Computed values

ZnHgS<sub>2</sub> (Cm) | GW (G₀W₀@r2SCAN) | calculated smallest direct gap 1.61 eV | quasiparticle weight at the valence band maximum 0.75 | QP weight at the CBM 0.78 | calculated E<sub>g</sub> (with SOC) 1.60 eV | calculated SOC-corrected minimum direct gap 1.60 eV
C<sub>7</sub>H<sub>7</sub>KO<sub>6</sub>S(100) surface (P-1), outermost layer H<sub>2</sub>O<sub>2</sub>, subsurface 2 H, from the bulk band edges | HSE06 | surface electron affinity (EA) 3.02 eV
NbInSeS (P3m1) | r2SCAN | G 25.4 GPa | Young's modulus 65.1 GPa | Poisson's coefficient ν 0.28 | volumetric mass density 5.92 g/cm³ | bulk modulus 48.6 GPa
CrCaO<sub>2</sub> (P4/mmm), same cell size and shape as CaCuO<sub>2</sub> | SCAN | DOS near E<sub>F</sub> (about ±0.2 eV) 0.359 states/eV per atom | avg. Fermi velocity v<sub>F</sub> 3.006 10⁵ m/s | near-E<sub>F</sub> spin polarization 61.07 % | largest local spin magnetic moment μ<sub>spin</sub> 2.867 μB
SrCu2SiSe4 (I222) | r2SCAN | isotropic average of the electronic dielectric tensor 6.88
Co2Si-type dinickel germanide | r2SCAN | ħω_p (r²SCAN) 4.17 eV | r2SCAN square-wire resistivity ρ (w = 8 nm, T = 300 K) 33.7 μΩ-cm | phonon-limited resistivity at 77 K from the Ziman formula (r2SCAN) 3.78 μΩ-cm | electron transport lifetime τ<sub>tr</sub> at 300 K (Drude model, r2SCAN) 12.6 fs | temperature coefficient of the phonon-limited resistivity at 300 K in r2SCAN 0.358 % per K | resistivity anisotropy ρ<sub>max</sub>/ρ<sub>min</sub> (r2SCAN) 1.17
GaIn<sub>7</sub>O<sub>12</sub> (C2/c), interstitial H (H<sub>i</sub>) | r2SCAN with HSE06 band edges | trap level E<sub>t</sub> − E<sub>v</sub> (+/0) 2.63 eV | trap depth E<sub>c</sub> − E<sub>t</sub> (+/0) 0.02 eV
ScZnAl (Imma) | r2SCAN | hyperbolic window width 0.00 eV | avg. Im ε<sub>inter</sub> for λ from 800 to 2500 nm 28
ZrTeS<sub>4</sub> (Pmn2<sub>1</sub>) | r2SCAN+rVV10 | effective mass of electrons in the layer plane 0.37 mₑ | electron DOS mass m<sub>de</sub> 0.96 mₑ | effective density of states in the conduction band at 300 K 2.4e+19 cm^-3 | energy of the next conduction band above the lowest one 0.00 eV | m<sub>h</sub>* 0.63 mₑ | hole effective mass parallel to the layers 0.43 mₑ
AuPd<sub>2</sub>La<sub>2</sub> (P4/mbm) | r2SCAN | principal component of the electric field gradient at the lanthanum site -3.81 ×10²¹ V/m² | La NQCC (absolute value) 19.0 MHz | highest zero-field quadrupole resonance frequency of the La nuclei 4.05 MHz | principal component of the electric field gradient at the palladium site 11.4 ×10²¹ V/m² | EFG asymmetry parameter η at the Pd site 0.43
Fm-3m Th(111) on P-3m1 La2O2S(0001) | r2SCAN+rVV10 | smallest cross-interface atomic separation 2.38 Å | interface dipole potential 1.59 eV
AlCo<sub>3</sub>La<sub>3</sub> (Cmcm) | r2SCAN | Fermi-level density of states 0.64 per eV per atom
BaAg2TeSe4 (I222) | r2SCAN+rVV10 (remark: has imaginary modes) | largest imaginary phonon frequency -63 cm^-1
BaP2HfO6 (R-3) | PBEsol | volume 14.7 A^3/atom
AuCu<sub>3</sub>Y<sub>2</sub>Ge<sub>4</sub> (P-4m2) | r2SCAN | intraband plasma frequency 4.46 eV | square root of the mean-square Fermi velocity 6.11 ×10⁵ m/s | λ × ρ<sub>0</sub> 16.2 ×10⁻¹⁶ Ω m² | min. plasma freq. 4.17 eV | largest principal plasma frequency 4.59 eV | ρλ along the most favorable axis 15.3 ×10⁻¹⁶ Ω m²
V<sub>3</sub>WC<sub>4</sub> (Amm2), same cell size and shape as WSi<sub>3</sub>C<sub>4</sub> | r2SCAN+SOC | DOS near E<sub>F</sub> (about ±0.2 eV) 0.659 states/eV per atom
AlNbHf<sub>10</sub>Sb<sub>4</sub> (I422) | r2SCAN | imaginary part of the interband dielectric function at 0.5 eV 76 | imaginary part of the interband dielectric function at 0.75 eV 39 | imaginary part of the interband dielectric function at 1 eV 32 | imaginary part of the interband dielectric function at 1.25 eV 28 | imaginary part of the interband dielectric function at 1.5 eV 22 | imaginary part of the interband dielectric function at 2 eV 20
titanium(III) oxide (Pbcn) | r2SCAN+U with independent particles and r2SCAN+U's gap | variation of the optical absorption onset with polarisation 0.04 eV | ε<sub>∞</sub> (IPA) 6.39 | α at λ = 589 nm 11.56 per μm | theoretical maximum solar cell efficiency for a film 30 nm thick 12.1 % [experiment: Ti2O3 (R-3c): electronic permittivity = 27.7 (along c, IR reflectance oscillator fit)]
CuPtW (P4/nmm) | r2SCAN | lattice constant a 2.757 Å | unit-cell parameter c 11.23 Å | volumetric mass density 17.21 g/cm³ | average nearest-neighbor distance 2.631 Å | average distance between Cu and its 12 nearest neighbours 2.639 Å
AuMg<sub>2</sub>Ba(001) surface (Cmcm), 4.2-Å-thick slab | PBEsol | DOS near E<sub>F</sub> (about ±0.2 eV) 0.912 states/eV per atom
lithium thioantimonite(100) surface (Pna2<sub>1</sub>), outermost layer S, subsurface Li | r2SCAN | occupied surface-state energy relative to the VBM 0.24 eV | direction-averaged surface stress (tensile positive) -0.1 N/m
Y<sub>8</sub>Si<sub>11</sub> (Imm2) | r2SCAN | volume-normalized absorption cross section of a small nanosphere in water (400–700 nm) 15 μm²/μm³ | volume-normalized absorption cross section of a small nanosphere in water (700–1350 nm) 4.6 μm²/μm³
AuCoLa<sub>2</sub> (Amm2) | r2SCAN | imaginary part of the interband dielectric function at 3 eV 10 | imaginary part of the interband dielectric function at 5 eV 6.1
Cu<sub>2</sub>Te<sub>2</sub>O<sub>5</sub>Cl<sub>2</sub> (P-4) | r2SCAN | E<sub>hull</sub> 0.0 meV/atom | cohesive energy E<sub>c</sub> 3.59 eV/atom | volumetric mass density 4.73 g/cm³ | formation energy E<sub>f</sub> calculated with spin–orbit coupling (SOC) -0.936 eV/atom